[PBEsol+DMFT at 600 K with a fixed double counting, paramagnetic] PdFe₃B (space group Pm3̄m, No. 221), double counting: fixed, kelvin: 600: PM-state E_gap (DMFT) = 0.0 eV, m*/m_band (DMFT) = 4.1, Sommerfeld coefficient γ per formula unit from DMFT = 124.2 mJ/(mol K²), largest long-lived local moment of the paramagnet along a single axis from dynamical mean-field theory = 1.9 Bohr magnetons, largest equal-time local moment along one axis in DMFT = 2.41 Bohr magnetons